InSeO3F (space group P21/m) was studied in DFT-HSE06, where its electron band mass equals 0.57 mₑ.

K2Al2O3F2 (space group C2/m) was studied in DFT-r2SCAN, where its Bader volume averaged over K sites equals 19.9 Å^3, its Bader volume averaged over Al sites equals 3.5 Å^3, its Bader volume averaged over O sites equals 19.3 Å^3 and its Bader volume averaged over F sites equals 17.5 Å^3.

alpha-manganese tetrafluoride was studied in r²SCAN+U, where its pressure coefficient of the band gap dE_g/dP equals 14.1 meV/GPa, its calculated V(dE_g/dV) equals -0.23 eV, its calculated change in the smallest direct energy gap per unit volumetric strain equals -0.23 eV, its log-log slope of magnetic moment versus volume equals 0.02 and its bulk modulus equals 16.4 GPa.

Within r²SCAN+rVV10, cubic PbS(110) on a chalcopyrite CuAlTe2(110) substrate is found to have a W_sep of 0.96 J m⁻², a minimum interfacial distance of 2.23 Å and an interface dipole (ID) of -0.86 eV.

NaMnCl5 (space group C2/c) was studied in DFT-HSE06, where its calculated band gap equals 0.37 eV.

Electrons in WGe2 (space group Pnma) was studied in HSE06 + spin-orbit coupling, where its thermoelectric power at 600 K and a carrier density of 1e+18 cm⁻³ equals 8 μV K⁻¹, its thermoelectric power at 600 K and a carrier density of 1e+19 cm⁻³ equals 7 μV K⁻¹, its thermoelectric power at 600 K and a carrier density of 1e+20 cm⁻³ equals 2 μV K⁻¹ and its thermoelectric power at 600 K and a carrier density of 1e+21 cm⁻³ equals -40 μV K⁻¹.

Within DFT-r2SCAN, SrPdGa6 (space group P4/mmm) is found to have an imaginary dielectric function ε_2 (interband only) at 3 eV of 15 and an imaginary dielectric function ε_2 (interband only) at 5 eV of 5.8.

Within r²SCAN + spin-orbit coupling, hole carriers in half-Heusler HfPdSn (space group F-43m) (remark: The undoped crystal's own electrons and holes change the coefficient by 10 μV/K or more up to 10¹⁹ per cm³ at 600 K and up to 10²⁰ at 900 K, and the second set's often at heavier doping and lower temperature too. Those values, of which some even have their sign reversed, hang on the gap, and on giving electrons and holes the same relaxation time. HSE06 gives these bands a gap of 0.57 eV) is found to have a largest ratio of power factor to scattering time at 300 K of 16 ×10¹⁰ W/(m K² s), a largest ratio of power factor to scattering time at 600 K of 41 ×10¹⁰ W/(m K² s) and a largest ratio of power factor to scattering time at 900 K of 68 ×10¹⁰ W/(m K² s).